First-principles data

Task: estimate the a calculation of masses (PBEsol's bands fitted to HSE06's, without spin-orbit coupling) result for InBr (No. 225).
Answer: HSE06 conduction-band complexity factor 3.9, HSE06 electron DOS mass 0.78 mₑ, smallest principal electron effective mass (HSE06) 0.32 mₑ, HSE06 electron effective mass along the heaviest direction 0.32 mₑ, minimum vertical separation between the two lowest conduction bands near the CBM (HSE06) 1.93 eV and assured N_v*K* for electrons (HSE06) 3.9